crystal & space group & theory & result \\
\hline
Y3Pd7Ga4 & C2/m & r2SCAN meta-GGA & unit cell volume 496.2 Å³; number of atoms in the cell 28 \\
LaNiCuGa & R3m, No. 160 & HSE03 & unit cell volume (hexagonal axes) 229.8 Å³; number of formula units Z 3; volume per atom 19.15 Å³ \\
Cu2GaBO4 & I-4, No. 82 & SevenNet-0 (machine-learned potential) & unit cell volume 161.7 Å³; number of formula units Z 2 \\
Sn2PtS6 & C2/m & rev-vdW-DF2 & unit cell volume (18 atoms) 388.5 Å³ \\